Formula	Symmetry	Functional	Remark	Result
Ag1 Ba2 O6 Pu1	C2/m	r²SCAN+U	-	magnetic moment 0.00 μB/formula unit
Li3Cr2HfS6	C2/m	DFT-r2SCAN	-	net magnetic moment 0.00 μB per formula unit
FeB	Cmcm	DFT-PBEsol	-	magnetic moment 1.20 μB per formula unit
Al5 Fe1 Mn4	P4/mmm	DFT-HSE06	other calculations of this phase find no net moment	total spin moment 12.93 μB per formula unit
KSr2NpBr8	P2/m	r²SCAN+U	-	net magnetic moment 4.00 μB per formula unit
Al3 Ca1 Pd2	P6/mmm	DFT-PBE	-	magnetic moment 0.00 μB/formula unit
Ag3 K1 Se4 Ti1	P4̄3m	r²SCAN+rVV10	-	magnetic moment 0.00 μB per formula unit
Al2 B2 Na2 O7	P3̄1c	DFT-HSE06	-	magnetic moment 0.00 μB per formula unit
B7 Fe2	Pbam	DFT-r2SCAN	-	total spin moment per formula unit 0.00 μB
Y4BiS2	Cmcm	r²SCAN+rVV10	-	magnetic moment 0.00 μB per formula unit
NaCl-type plutonium monobismuthide	-	DFT-r2SCAN	not the ground state	net magnetic moment 5.05 μB per formula unit
Co1 Cu2 In6 Ni6	R3̄	DFT-r2SCAN	another spin order may be lower	total spin moment 2.57 μB per formula unit
Cl3 Cu1 I1 Ni1	P1	DFT-PBEsol	not the ground state	net magnetic moment 2.92 μB/formula unit
Hg1 S2 Se2 W2	P3̄m1	DFT-r2SCAN	-	total spin moment 0.00 μB per formula unit
As1 C3 Hf2 Ta2	P6₃/mmc	DFT-PBEsol	-	total magnetic moment 0.00 μB per formula unit
ZrF4	I4/mmm	r²SCAN+rVV10	-	total spin moment 0.00 μB per formula unit